First-principles data

compound  symmetry  system  method  DC dielectric constant specified in the AMSET settings  effective polar optical phonon energy ħω_po [meV]
PdSeS  No. 19  temperature: 300, bands: hse06, carriers: electrons, doping: 19  phonons at Γ and the response to a field (r2SCAN+rVV10)  14.0  15